Calculated properties

Ga₂PtI₄Cl₄ in C2/m, monoclinic was studied in r²SCAN+rVV10, where its E_hull equals 22 meV per atom, its E_coh equals 2.94 eV atom⁻¹, its density ρ equals 4.54 g/cc and its SOC-corrected formation energy equals -0.807 eV atom⁻¹.
ReKCsF₆ in P3̄1c, trigonal was studied in r2SCAN meta-GGA, where its E_hull equals 43 meV per atom, its E_coh equals 4.34 eV atom⁻¹, its density ρ equals 3.87 g/cc and its SOC-corrected formation energy equals -2.736 eV atom⁻¹.
Within r2SCAN meta-GGA, FeY₆Si₂S₁₄ in P3, trigonal is found to have an E_hull of 0.0 meV per atom, an E_coh of 5.31 eV atom⁻¹ and a density ρ of 3.82 g/cc.
Within r²SCAN+U, CaMg30MnO32 in P4/mmm is found to have an E_hull of 20 meV per atom and a density ρ of 3.65 g/cc.
Within r²SCAN+rVV10, In₂SbP in Cm, monoclinic is found to have an E_hull of 33 meV per atom, an E_coh of 3.15 eV atom⁻¹, a density ρ of 5.34 g/cc and a SOC-corrected formation energy of -0.245 eV atom⁻¹.
Within r2SCAN meta-GGA, Re₂O₁₁P₂ in Pnma, orthorhombic is found to have an E_hull of 0.0 meV per atom, an E_coh of 5.52 eV atom⁻¹, a density ρ of 5.25 g/cc and a SOC-corrected formation energy of -1.969 eV atom⁻¹.
Within r2SCAN meta-GGA, MnGa2S4 in P-42m is found to have an E_hull of 10 meV per atom, an E_coh of 3.87 eV atom⁻¹ and a density ρ of 3.54 g/cc. When MnGa2S4 (α, C2/c) is measured, the density is 3.6 g/cm³ (X-ray density).
RhMnTiGe in F4̄3m, cubic was studied in r2SCAN meta-GGA, where its E_hull equals 134 meV per atom, its E_coh equals 4.84 eV atom⁻¹ and its density ρ equals 8.81 g/cc.